Calculated properties

When In2SeS2 [R3m] is calculated with r²SCAN, the modulus of rigidity is 14 GPa and the Young's modulus is 36 GPa. We ran r²SCAN on Sr4N2S [Cmcm, orthorhombic] and found that its modulus of rigidity is 29.2 GPa, its Young's modulus is 74.8 GPa, its Poisson coefficient is 0.28, its density is 4.20 g/cc, its hydrostatic bulk modulus is 56.4 GPa and its universal elastic anisotropy (A_U) is 0.23. When Tl2BeCl4 [Pnma, orthorhombic] is calculated with r2SCAN+rVV10, the modulus of rigidity is 10 GPa and the Young's modulus is 26 GPa. We ran r²SCAN on HfZrSi [Ima2] and found that its modulus of rigidity is 103 GPa, its Young's modulus is 247 GPa, its Poisson coefficient is 0.20, its density is 8.69 g/cc, its hydrostatic bulk modulus is 140 GPa and its universal elastic anisotropy (A_U) is 0.11. When WRu3 [I4/mmm] is calculated with r²SCAN, the modulus of rigidity is 175 GPa, the Young's modulus is 446 GPa, the Poisson coefficient is 0.28, the density is 14.3 g/cc, the hydrostatic bulk modulus is 333 GPa and the universal elastic anisotropy (A_U) is 0.77. We ran r²SCAN on ScZrCo [Cm, monoclinic] and found that its modulus of rigidity is 41.1 GPa, its Young's modulus is 107 GPa, its Poisson coefficient is 0.30, its density is 5.70 g/cc, its hydrostatic bulk modulus is 86.9 GPa and its universal elastic anisotropy (A_U) is 0.13. We ran r²SCAN on Sc3Mg3Zn2 [R3m, rhombohedral] and found that its modulus of rigidity is 35.8 GPa, its Young's modulus is 89.3 GPa, its Poisson coefficient is 0.25, its density is 3.48 g/cc, its hydrostatic bulk modulus is 59.3 GPa and its universal elastic anisotropy (A_U) is 1.7. We ran r²SCAN on ZrTa2NbB4 [Pmm2, orthorhombic] and found that its modulus of rigidity is 198 GPa, its Young's modulus is 473 GPa, its Poisson coefficient is 0.19, its density is 10.4 g/cc, its hydrostatic bulk modulus is 256 GPa and its universal elastic anisotropy (A_U) is 0.14. We ran r2SCAN+U+rVV10 on Ni(OH)F [R3m, rhombohedral] and found that its modulus of rigidity is 21 GPa and its Young's modulus is 58 GPa. We ran r2SCAN+U on LaCrO4 [I41/amd, tetragonal] and found that its modulus of rigidity is 34.5 GPa, its Young's modulus is 94.0 GPa, its Poisson coefficient is 0.36, its density is 4.71 g/cc, its hydrostatic bulk modulus is 108 GPa and its universal elastic anisotropy (A_U) is 7.5. We ran r²SCAN on Ca2RhSn8 [P4/mmm] and found that its modulus of rigidity is 26.6 GPa, its Young's modulus is 69.6 GPa, its Poisson coefficient is 0.31, its density is 6.81 g/cc, its hydrostatic bulk modulus is 59.6 GPa and its universal elastic anisotropy (A_U) is 0.07. When Ti2Cu3Si [P63/mmc, hexagonal] is calculated with r²SCAN, the modulus of rigidity is 95.1 GPa, the Young's modulus is 238 GPa, the Poisson coefficient is 0.25, the density is 6.56 g/cc, the hydrostatic bulk modulus is 161 GPa and the universal elastic anisotropy (A_U) is 0.01.